Simulation summary

Ba$_4$F$_{10}$Sn [I4/m] / r²SCAN shifted to the HSE06 gap / direct-transition absorption onset at α = 1 × 10⁴ cm⁻¹ 6.16 eV / calculated absorption onset relative to the band gap 0.16 eV / direct-transition absorption onset at α = 10 × 10⁴ cm⁻¹ 6.17 eV / direct optical absorption coefficient α at λ = 589 nm 0.00 per μm / ideal PCE at 0.5 μm absorber thickness (direct transitions only) 0.0 %
BaO$_6$RhTe [P312] / PBEsol+DMFT / max. long-lived d moment (PM state) 0.802 Bohr magnetons / largest unscreened (instantaneous) d-shell local moment 1.409 Bohr magnetons
F$_3$Mg$_3$N [Pm$\bar{3}$m], negative charge carriers (e⁻) / r²SCAN with spin–orbit coupling / Seebeck coefficient (1e+18 cm⁻³ doping, 900 K) -522 μV K⁻¹ / Seebeck coefficient (1e+19 cm⁻³ doping, 900 K) -326 μV K⁻¹ / Seebeck coefficient (1e+20 cm⁻³ doping, 900 K) -146 μV K⁻¹
CuHg2AlS4 [I-42m] / r²SCAN (remark: without LO-TO splitting) / highest-frequency Γ mode without LO–TO splitting 412 cm^-1